First-principles data

crystal & space group & case & method & remark & result \\
\hline
orthorhombic CuO2Sr & - & pressure: 2.5 GPa & r2SCAN & - & lowest optical phonon at the zone centre (negative if imaginary) 79.84 cm⁻¹ \\
S2SnZn & P3m1 & - & LDA & - & lowest optical phonon at the zone centre (negative if imaginary) 57.39 cm⁻¹ \\
CdZn4S3Te2 & R3m & +0.75% biaxial strain in the (11-20) plane & Stillinger-Weber (force field) & - & lowest optical phonon at the zone centre (negative if imaginary) 40.04 cm⁻¹ \\
Ga4InSb5 & R3m & pressure: 1.5 GPa & r2SCAN & - & lowest optical phonon at the zone centre (negative if imaginary) 29.51 cm⁻¹ \\
CaGeSr & P4/nmm & - & MACE-MPA-0 (machine-learned potential) & - & lowest optical phonon at the zone centre (negative if imaginary) 65.51 cm⁻¹ \\
NbSbTi2 & P4/mmm & - & PET-OMat-S (machine-learned potential) & - & lowest optical phonon at the zone centre (negative if imaginary) 135.1 cm⁻¹ \\
Cl2Pb & P2_1/m & (100) in-plane biaxial strain of +1.5% & vdW-DF2 & - & lowest optical phonon at the zone centre (negative if imaginary) 37.83 cm⁻¹ \\
Ag2CuSe & C2/m & - & MACE-MPA-0 (machine-learned potential) & - & lowest optical phonon at the zone centre (negative if imaginary) 30.74 cm⁻¹ \\
S2Zr & P6_3mc & +3% [11-20] uniaxial strain, lateral dimensions fixed & PET-OMat-S+D3(BJ) (machine-learned potential) & - & lowest optical phonon at the zone centre (negative if imaginary) 24.27 cm⁻¹ \\
WPd2 & Immm & +2% biaxial strain in the (001) plane & EAM (force field) & - & lowest optical phonon at the zone centre (negative if imaginary) 72.85 cm⁻¹ \\
Hg3S2Se & Imm2 & same cell size and shape as Cd3S2Se & PBEsol & - & lowest optical phonon at the zone centre (negative if imaginary) 18.98 cm⁻¹ \\
AlAsGaIn2Sb3 & P1 & (001) in-plane biaxial strain of +2% & PET-MAD-S 1.6 (machine-learned potential) & - & lowest optical phonon at the zone centre (negative if imaginary) 53.48 cm⁻¹ \\
NbSe2 & P6_3/mmc & - & r2SCAN+D3(BJ) & - & lowest optical phonon at the zone centre (negative if imaginary) 19.89 cm⁻¹ \\
CHf2In & R3m & - & PBEsol & - & lowest optical phonon at the zone centre (negative if imaginary) 76.52 cm⁻¹ \\
Ca2CdO3 & P-3m1 & - & r2SCAN+D4 & - & lowest optical phonon at the zone centre (negative if imaginary) 111.7 cm⁻¹; mean electronic relative permittivity 3.988; long-wavelength refractive index (mean over directions) 1.997; birefringence (extraordinary less ordinary index) -0.033 \\
Mo3Ta4 & I4mm & - & EAM (force field) & - & lowest optical phonon at the zone centre (negative if imaginary) 68.35 cm⁻¹ \\
TiPtAu2 & Cmcm & - & EAM (force field) & - & lowest optical phonon at the zone centre (negative if imaginary) 47.47 cm⁻¹ \\
Mo5Ta & Cmmm & (001) in-plane biaxial strain of -1% & EAM (force field) & - & lowest optical phonon at the zone centre (negative if imaginary) 139.9 cm⁻¹ \\
Cd4HgSeTe4 & I-4 & -2.4% uniaxial strain along [110] & HSE06 & - & lowest optical phonon at the zone centre (negative if imaginary) 34.47 cm⁻¹ \\
CuPt2W & P4/mmm & (100) in-plane biaxial strain of +1.5% & LDA & - & lowest optical phonon at the zone centre (negative if imaginary) 95.36 cm⁻¹ \\
CdSeTe4Zn4 & R3m & (10-10) in-plane biaxial strain of +2.4% & HSE06 & - & lowest optical phonon at the zone centre (negative if imaginary) 28.18 cm⁻¹ \\
PtPd2Te3Se3 & P3m1 & - & MACE-MPA-0 (machine-learned potential) & - & lowest optical phonon at the zone centre (negative if imaginary) 23.68 cm⁻¹ \\
Fe6PbSi & P4/mmm & - & r2SCAN & doubtful: it relaxed to a cell whose proportions differ from the given one's by over 8% & lowest optical phonon at the zone centre (negative if imaginary) 39.53 cm⁻¹ \\
LuZrZnCd & I4/mmm & - & HSE12s & - & lowest optical phonon at the zone centre (negative if imaginary) 79.52 cm⁻¹ \\